ordered In0.8Ga0.2Sn (Cmmm); r²SCAN; colour CIELAB (L*): 94; colour CIELAB (a*): 0.00; colour CIELAB (b*): -1; colour CIELAB (C*): 1
α-manganese monoselenide (Fm-3m); r²SCAN; net magnetic moment: 0.00 μB per atom